First-principles data

Compound, Space group, measured, Method, Remark, Formation energy per atom [eV/atom]
AgCuCdSiS4, I-4, -, r2SCAN meta-GGA, -, -0.60
CaPdPtIn2, P4/nmm, -, r2SCAN meta-GGA, -, -0.73
Y3CuO5, P21/m, -, r2SCAN meta-GGA, -, -3.28
MgNi3O4, P4/mmm, -, r2SCAN+U, -, -1.69
NaYCo2F8, Cmmm, -, r2SCAN+U, -, -3.12
LiV3OF11, P21, -, r2SCAN+U+rVV10, -, -2.97
RbNa2TeH, P4/mmm, -, MACE-MPA-0 (machine-learned potential), -, -0.58
Fe2Rh3Ge, P-3m1, -, DFT-LDA, -, -0.16
NbSTe, Cm, -, HSE06 hybrid DFT, doubtful: it includes the strain energy of another functional's geometry, -0.85
CsZn2In2F7, R32, -, r2SCAN meta-GGA, -, -2.36
PtAuZn6, R-3m, -, r2SCAN meta-GGA, -, -0.23
CsCuSiS4, I4/mcm, -, r2SCAN meta-GGA, -, -0.82
LiGa2Ge, P4/mmm, -, PET-OMat-S (machine-learned potential), -, -0.13
BaPdWO6, P312, -, r2SCAN meta-GGA, -, -1.99
PbBi2HfO6, R3, -, DFT (PBEsol), -, -1.90
arsenic dioxide (AsO2), Pnma, As2O4 (phase not stated): formation enthalpy -734.8 kJ/mol (298 K), r2SCAN+D4, -, -1.28
Cu3Ag, P63/mmc, -, HSE06 hybrid DFT, doubtful: it includes the strain energy of another functional's geometry, 0.08
Ba3AlN3, P63/m, -, r2SCAN meta-GGA, -, -0.87
CdNi2O4, I41/amd, -, r2SCAN+U, -, -1.06
SrCdCu4O6, Pmm2, -, PBEsol+D3(BJ), doubtful: it includes the strain energy of another functional's geometry, -1.05
K2LaAcS4, P2/m, -, r2SCAN+rVV10, -, -2.19
Y2NbC2, C2/c, -, r2SCAN meta-GGA, -, -0.54
Pd3Ag2Au4, C2/m, -, r2SCAN meta-GGA, -, -0.12
MgCuS2, P3m1, -, DFT (PBEsol), -, -0.71
ordered Ba0.5Sr1.5Sn, Pmc21, -, r2SCAN meta-GGA, -, -0.77
YZnIn5, P4/mmm, -, DFT-LDA, -, -0.23
Sr4FeIrO8, Cmmm, -, r2SCAN+U, -, -2.44
CsTlSe, P4/nmm, -, r2SCAN+rVV10, -, -0.87
MnCo2Ni, I-4m2, -, DFT-LDA, -, 0.03
Ga2SbS4, I4/m, -, r2SCAN meta-GGA, -, -0.53
Tl2Mn2TiSe4, C2/m, -, r2SCAN meta-GGA, -, -0.86
C4O6, P21/c, -, r2SCAN+D3(BJ), -, -0.75